Calculated properties

Crystal & Symmetry & Theory & Result & experimental value \\
\hline
Y2NiBi4 & Pccm, No. 49 & PET-MAD, harmonic, on a structure that the potential relaxed and DFT didn't & upper-to-lower edge frequency ratio of the lowest phonon band gap (machine-learning potential, 1 if no gap) 1.08; vibrational zero-point energy calculated with a machine learning force field 17.2 meV atom⁻¹; harmonic lattice entropy at 298 K from ML force field phonons 335.3 J/(mol K) & - \\
Sr2ZnFeO6 & Fm-3m, No. 225 & r2SCAN+U & distance to the convex hull 79 meV atom⁻¹; D(EF) 0.45 per eV per atom; γ_band 10.6 mJ/(mol K²); calculated density 5.61 g/cm3 & - \\
BaPdAg2Ga4 & R-3m, No. 166 & DFT-r2SCAN & distance to the convex hull 133 meV atom⁻¹; E_coh 3.21 eV atom⁻¹; D(EF) 0.41 per eV per atom; γ_band 7.68 mJ/(mol K²); calculated density 7.40 g/cm3 & - \\
Sc7Pt2Te2 & Imm2, No. 44 & DFT-r2SCAN & distance to the convex hull 3 meV atom⁻¹; E_coh 5.08 eV atom⁻¹; D(EF) 0.74 per eV per atom; γ_band 19.2 mJ/(mol K²); calculated density 6.45 g/cm3; formation energy with SOC -1.064 eV atom⁻¹ & - \\
Sc6GeSe3S2 & C2/m, No. 12 & DFT-r2SCAN & distance to the convex hull 19 meV atom⁻¹; E_coh 5.27 eV atom⁻¹; D(EF) 0.45 per eV per atom; γ_band 12.7 mJ/(mol K²); calculated density 4.54 g/cm3 & - \\
MgTiO3 & C2/m, No. 12 & PET-OMAD-S (machine-learned potential) & lowest q = 0 optical phonon frequency ν_opt (minus sign if imaginary) 114.5 cm-1; directionally averaged linear coefficient of thermal expansion (CTE) at 300 K 9.430 ppm/°C; Grüneisen parameter at 300 K 1.248; Cp at 300 K 93.10 J/(mol K); standard entropy at 298.15 K 84.65 J/(mol K) & MgTiO3 (R-3): linear thermal expansion coefficient 9.2 10⁻⁶/K (313 to 673 K, commercial dielectric ceramic grade), heat capacity 91.9 J/(mol K) (298 K); MgTiO3 (geikielite, rhombohedral, R-3): standard entropy 17.82 cal/(mol K) (298 K) \\
Sr3LaAl3TaO12 & Cmmm, No. 65 & DFT-r2SCAN & distance to the convex hull 41 meV atom⁻¹; E_coh 6.39 eV atom⁻¹; D(EF) 0.27 per eV per atom; γ_band 12.8 mJ/(mol K²); calculated density 6.22 g/cm3; formation energy with SOC -3.288 eV atom⁻¹ & - \\
Mo4SiGe & Pmc21, No. 26 & PBEsol+DMFT & electronic specific heat coefficient 15.060 mJ/(mol K²) & - \\